[r2SCAN] gamma-Zn₈Au₅ (space group I-43m): nearest neighbours (Au–Zn) = 2.61 Å